{"compound": "YHg2Al2", "space_group": "I4/mmm, No. 139", "method": "HSE06 hybrid DFT", "C33 [GPa]": 170.8, "C44 [GPa]": 47.48, "νH": 0.272, "vL (polycrystal) [km s⁻¹]": 4.148, "polycrystalline transverse sound velocity [km s⁻¹]": 2.323, "elastic Debye temperature θD [K]": 277.5}
{"compound": "RbZnBe3F9", "space_group": "P-6c2, No. 188", "system": "zinc-site aluminum (AlZn), in the growth that favours it most", "method": "r²SCAN with HSE06 band edges", "remark": "further charges may be stable", "energy of formation for net charge +1 with the electron chemical potential at the VBM [eV]": -5.17}
{"compound": "Ge0.44As0.21Se0.35 glass", "method": "r²SCAN+rVV10", "remark": "a learned potential made the glass", "harmonic specific heat at 500 K [kJ/(kg K)]": 0.324, "harmonic specific heat at 600 K [kJ/(kg K)]": 0.326}
{"compound": "Ge0.48Si0.16S0.36 glass", "method": "r²SCAN+rVV10", "remark": "a learned potential made the glass", "material density [g cm⁻³]": 3.59}
{"compound": "wurtzite ZnO", "space_group": "P63mc", "system": "Na on Zn's site next to a vacancy of Zn", "method": "r2SCAN meta-GGA", "remark": "the host may rearrange around Na_Zn–v_Zn(0)", "metastable trap level Et − Ev (0/-1) [eV]": 0.15}
{"compound": "ordered Mg0.5Zn0.5Se0.25Te0.75", "space_group": "Cm, No. 8", "method": "HSE06 hybrid DFT", "computed band gap Eg [eV]": 2.2}
{"compound": "CrP2O7", "space_group": "P21, No. 4", "method": "HSE06 hybrid DFT", "site magnetic moment (max.) [μ_B]": 1.68, "magnetization [T]": 0.19, "FM stabilisation energy against the most favourable competing order [meV per magnetic atom]": 1}
{"compound": "C2PCl9", "space_group": "R-3m, No. 166", "method": "r²SCAN+rVV10", "mh* (ab plane) [m_0]": 6.7, "c-axis hole effective mass [m_0]": 3.5}